Simulation summary

With r²SCAN+U, we obtain for cobalt titanate (CoTiO₃) in R3c, No. 161 a net moment of 0.00 μB/atom.

With HSE06, we obtain for cesium cyanide (CsCN) in Pmmn, No. 59 a computed band gap of 6.45 eV.

With PBEsol, of the electrons alone, we obtain for OsSSn in Pmn2₁, No. 31 a refractive index of 4.578 and a birefringence of 0.485.

Calculations on MgCoGe2 in Pbam (no spin) with r²SCAN yield an energy of formation of -0.06 eV/atom.

Calculations on TaSe2 in Fd-3m with r²SCAN yield a density of 8.38 g/cm³, an energy above competing phases of 81 meV/atom, a cohesive energy of 5.20 eV/atom and a states at Fermi level of 0.46 per eV per atom. When TaSe2 (2H, P63/mmc) is measured, the density is 8.66 g/cm³.

With r²SCAN, averaged at 300 K, we obtain for Ge₂MgO₈Sr₃ in P2₁/c, No. 14 a mean hole mass of 8.63 mₑ.

Calculations on CaGeS₂ in P2₁/m, No. 11 with r²SCAN yield a net moment of 0.00 μB/atom.

With r²SCAN+rVV10, we obtain for ReTaTe₄ in Pmmn, No. 59 a density of 9.32 g/cm³ and a cohesive energy of 4.64 eV/atom.

Calculations on LaIr2P2 in P4/nmm with r²SCAN yield a density of 11.44 g/cm³ and a states at Fermi level of 0.36 per eV per atom.

Calculations on CuIrTh in P6̄m2, No. 187 with r²SCAN+rVV10 yield a net moment of 0.00 μB/atom.

Calculations on barium zinc tungstate (Ba₂ZnWO₆) in Fm3̄m, No. 225 (2 GPa) with PBEsol yield a computed smallest direct gap of 3.134 eV.

Calculations on Li₂Pt in Fm3̄m, No. 225 with PBE yield a density of 6.60 g/cm³, an energy above competing phases of 312 meV/atom and a cohesive energy of 3.15 eV/atom.

Calculations on AlIn₅N₆ in P3m1, No. 156 (-1.5% (0001) biaxial strain) with PBEsol+D3 (remark: doubtful: the gap is so narrow that the bands may be crossed or inverted) yield a computed smallest direct gap of 0.045 eV.

With HSE06, we obtain for InN₂Sc in P4/nmm, No. 129 a computed band gap of 1.55 eV.

Calculations on B₂GaInN₄ in I4̄, No. 82 with PBEsol yield a bulk modulus of 246 GPa.

With PBE+D3(BJ), we obtain for a 2D sheet of Sb₂SeTe₂ in R3̄m, No. 166 (3L) a cleavage energy of 0.46 J/m2.

With an independent-particle absorption spectrum (r²SCAN, shifted to HSE06's gap), we obtain for Na₃NbS₄ in I4̄2m, No. 121 a birefringence at 589 nm of 0.014, a refractive index at 589 nm of 2.13 and a computed height of the onset of absorption above the band gap of 0.26 eV.

With PET-OMat, quasi-harmonic to first order (on a structure that the potential relaxed and DFT didn't), we obtain for Mn₃O₈Sr₂ in C2/m, No. 12 a mean linear thermal expansion at 300 K by a learned potential of 8.3 10⁻⁶/K, a mean linear thermal expansion from 300 to 1000 K by a learned potential of 10.0 10⁻⁶/K and a mean Grüneisen parameter at 300 K by a learned potential of 1.10.

With r²SCAN, we obtain for LuThTaO6 in P-1 a computed band gap of 4.52 eV.

Calculations on IrSe2 in P42/mnm with SevenNet-0 (machine-learned potential) yield an energy of formation of -0.20 eV/atom.

Calculations on VNbCB in P3m1 (on the lattice of VNbCN) with r²SCAN yield a computed band gap of 0.00 eV.

Calculations on AgAlCo in P3m1, No. 156 with MACE-MPA-0 (machine-learned potential) yield an energy of formation of 0.07 eV/atom.

With r²SCAN, we obtain for GeSi in P3̄m1, No. 164 (+3.6% [0001] uniaxial strain) a mean transverse strain of -0.398 %.

With r²SCAN, we obtain for CdCs₂O₆Se₂ in R3̄m, No. 166 a computed Kane energy of the transition across the least direct gap of 0.00 eV.

With HSE06, we obtain for AuBi₂LiSe₄ in C2/c, No. 15 a computed least direct gap of 1.59 eV.

With r²SCAN, we obtain for Hf₂LuO₈Ta in Cmc2₁, No. 36 a volume of 11.5 Å³/atom.

Calculations on SrCdSi in P-6m2 with r²SCAN yield a lowest optical phonon at the zone centre (negative if imaginary) of 98.52 cm⁻¹, a resistivity from phonons at 300 K (in the basal plane) of 62.89 μΩ cm, a resistivity from phonons at 300 K (along c) of 108.4 μΩ cm, an electron-phonon coupling constant λ of 0.452 and an electrons' mean free path at 300 K of 5.127 nm.

With r²SCAN, we obtain for As₈Fe₉Mg₃Mn₄ in P4mm, No. 99 an energy of formation of -0.30 eV/atom.

Calculations on lithium hexafluoroaluminate (Li₃AlF₆) in R3, No. 146 with r²SCAN yield a shear modulus of 38.1 GPa and a Young's modulus of 97 GPa.

With at 0 K, r²SCAN, we obtain for KZnH3 in R3m a largest clamped Pockels coefficient r of 10.32 pm/V, a clamped n³r in the best direction of 50.8 pm/V and a largest clamped n³r over the permittivity along the field of 8.10 pm/V.

With r²SCAN, we obtain for LiMnTe₂ in Cm, No. 8 a density of 4.68 g/cm³, an energy above competing phases of 137 meV/atom, a cohesive energy of 2.95 eV/atom and a states at Fermi level of 0.23 per eV per atom.

Calculations on BeZnS2 in P3m1 with PET-MAD-S 1.6 (machine-learned potential) yield a volume of 17.0 Å³/atom.